First-principles data

1. MgRuP (No. 189): r2SCAN meta-GGA V/N 14.1 Å3/atom
2. IrSi(210) (No. 198): r2SCAN meta-GGA γ_surf 1.62 J m-2
3. Ga2Al3P3Sb2 (No. 160): r2SCAN meta-GGA V/N 23.7 Å3/atom
4. MgIrGa4 (No. 51): r2SCAN meta-GGA compression modulus 97 GPa